First-principles data

- CoPTe (Pmn2_1), (100) surface plane, film 5.4 angstroms in thickness: PBEsol+DMFT electronic heat capacity coefficient γ 4.440 mJ/(mol K²)
- Zr2FeP (Amm2): r2SCAN energy above hull 92 meV/atom, cohesive energy 5.71 eV/atom, states at Fermi level 0.60 per eV per atom, unenhanced Sommerfeld coefficient 5.64 mJ/(mol K²), density 6.56 g/cm³